First-principles data

hafnium germanate (space group P21/c, No. 14) by SCAN => volume of the conventional unit cell 129.5 Å³, number of formula units Z 2
HfVO4 (space group R-3m, No. 166) by MACE-MPA-0 (machine-learned potential) => volume of the conventional unit cell (hexagonal axes, Z = 3) 181.5 Å³, volume per atom 10.09 Å³
CaAgCu (space group P4/nmm) by PBEsol => volume of the conventional unit cell (6 atoms) 123.5 Å³
Ag7Cu5Sn3Sb (space group Pmm2) by SevenNet-l3i5 (machine-learned potential) => volume of the conventional unit cell 282.3 Å³, number of formula units Z 1, volume per atom 17.64 Å³
Ca2CuFeO3Se (space group P4/nmm, No. 129) by r2SCAN => volume of the conventional unit cell (Z = 2) 225.6 Å³
BaMgIr (space group P4/nmm) by r2SCAN => volume of the conventional unit cell (Z = 2) 152.0 Å³
InGaAl2P4 (space group Pmm2, No. 25) by GFN1-xTB (tight binding) => volume of the conventional unit cell 181.7 Å³, number of formula units Z 1, volume per atom 22.71 Å³
cesium borohydride (space group F-43m, No. 216) by r2SCAN+D3(BJ) => volume of the conventional unit cell (24 atoms) 381.2 Å³
Rb3Cr7O12 (space group C2/m, No. 12) by r2SCAN => volume of the conventional unit cell (44 atoms) 522.3 Å³, volume per atom 11.87 Å³
KLu2FeSe6 (space group R-3) by r2SCAN => volume of the conventional unit cell (hexagonal axes) 847.3 Å³, number of formula units Z 3
In4N3F3 (space group C2, No. 5) by PET-MAD-S 1.6 (machine-learned potential) => volume of the conventional unit cell 280.1 Å³, number of formula units Z 2
Ti6AgAu (space group Pm-3, No. 200) by HISS => volume of the conventional unit cell 131.4 Å³, number of formula units Z 1
ZrNbFe4 (space group F-43m, No. 216) by r2SCAN+rVV10 => volume of the conventional unit cell 339.1 Å³, number of formula units Z 4
Zn2PbSiAs4 (space group Fmm2, No. 42) by PET-OMat-S (machine-learned potential) => volume of the conventional unit cell 792.5 Å³, number of formula units Z 4
rocksalt lead telluride by SG4 => volume of the conventional unit cell 265.0 Å³, number of formula units Z 4
Ca2Al3Se6 (space group C2/m, No. 12) by HSE06 => volume of the conventional unit cell 508.9 Å³, number of atoms in the cell 22
ScFeGe (space group P-62m, No. 189) by r2SCAN => volume of the conventional unit cell 147.2 Å³, number of atoms in the cell 9, volume per atom 16.35 Å³
inverse perovskite Ba3PbO (space group Pm-3m) by PBEsol => volume of the conventional unit cell (Z = 1) 160.0 Å³
Ta8Rh2GaSn (space group P422, No. 89) by HSE06 => volume of the conventional unit cell 210.2 Å³, number of formula units Z 1
BaAuBiS3 (space group P21/m) by PBEsol => volume of the conventional unit cell 291.6 Å³, number of atoms in the cell 12
α-PbF2 (space group Pnma) by PBE => volume of the conventional unit cell 202.6 Å³, number of formula units Z 4
SnSi8C (space group Cm) by PBEsol => volume of the conventional unit cell (Z = 2) 377.4 Å³
Ba3Mn2WO9 (space group P-3m1, No. 164) by r2SCAN+U => volume of the conventional unit cell 197.7 Å³, number of atoms in the cell 15, volume per atom 13.18 Å³
Sr3WP4 (space group R3c, No. 161) by r2SCAN => volume of the conventional unit cell (hexagonal axes, 48 atoms) 1270 Å³